Calculated properties

| formula | space group | method | result |
|---|---|---|---|
| MgAl2Si3O10 | No. 2 | r2SCAN | volume of the unit cell 297.0 Å³; number of atoms in the cell 32 |
| Cu2SnSe2S | No. 9 | r2SCAN | volume of the unit cell 530.9 Å³; number of atoms in the cell 24 |
| HfO2 | P42/nmc | MACE-MPA-0+D3(BJ) (machine-learned potential) | volume of the unit cell 66.14 Å³; number of formula units Z 2 |
| NbRuCu | No. 107 | r2SCAN-L | volume of the unit cell (6 atoms) 88.49 Å³; volume per atom 14.75 Å³ |
| CrIr3ZnGa | No. 129 | r2SCAN | volume of the unit cell 163.9 Å³; number of formula units Z 2 |
| LiBH4 | Cc | r2SCAN | volume of the unit cell 197.3 Å³; number of atoms in the cell 24 |
| Rb2SBr6 | No. 225 | PET-OMat-S (machine-learned potential) | volume of the unit cell (36 atoms) 1236 Å³; volume per atom 34.34 Å³ |
| NaAg3Ge2S6 | No. 1 | MACE-MPA-0 (machine-learned potential) | volume of the unit cell 286.3 Å³; number of formula units Z 1 |
| NbV2Ir3 | No. 123 | r2SCAN | volume of the unit cell (6 atoms) 86.70 Å³ |
| Na2SiSe3 | No. 14 | MACE-MPA-0 (machine-learned potential) | volume of the unit cell (Z = 4) 636.4 Å³ |
| Y2TeS | No. 166 | optB88-vdW | volume of the unit cell (hexagonal axes) 300.0 Å³; number of formula units Z 3 |
| NbIr4 | No. 87 | PET-OMat-S (machine-learned potential) | volume of the unit cell 151.5 Å³; number of atoms in the cell 10 |
| Ba4CaTe5 | R-3m | r2SCAN | volume of the unit cell (hexagonal axes) 1247 Å³; number of formula units Z 3 |
| VSi2O6 | No. 2 | r2SCAN+U | volume of the unit cell (Z = 2) 222.8 Å³ |
| CdTe | P63/mmc | MS0 | volume of the unit cell (Z = 2) 112.2 Å³; volume per atom 28.05 Å³ |
| Ga3P2As | P3m1 | PBEsol+D3(BJ) | volume of the unit cell (6 atoms) 125.1 Å³ |